{"compound": "cubic ScMgCu4", "space_group": "F-43m", "method": "r²SCAN", "L*": 82, "a* value": 4, "b* (CIELAB color)": 3, "chroma (C*ab)": 5}
{"compound": "TiNi5Zn2", "space_group": "I4/mmm", "method": "r²SCAN", "L*": 84, "a* value": 2, "b* (CIELAB color)": 1, "chroma (C*ab)": 2}
{"compound": "Hf3Ir2AuAl3", "space_group": "P-62m", "method": "r²SCAN", "L*": 77, "a* value": 5, "b* (CIELAB color)": 0.00, "chroma (C*ab)": 5}
{"compound": "hexagonal CaHgPb", "space_group": "P63/mmc", "method": "r²SCAN", "L*": 86, "a* value": 1, "b* (CIELAB color)": 4, "chroma (C*ab)": 4}